Within r²SCAN with HSE06 band edges, Ge on As's site in Sr2Zn2As3 (space group C2/m) (site 4i at 0.11 0 0.96, in the growth that favours it most) is found to have a formation energy at the VBM for charge state 0 of 1.41 eV and a formation energy at the VBM for charge state -1 of 1.42 eV.

A rubidium-site vacancy in Rb3Tl2I5 (space group C2/m, #12) (Wyckoff position 4i (0.2, 0, 0.8), at the chemical potential limit that most favours the defect) was studied in r²SCAN+rVV10 with HSE06 band edges (remark: further charges may be stable), where its formation energy at the VBM for charge state 0 equals 1.49 eV and its formation energy at the VBM for charge state -1 equals 2.35 eV.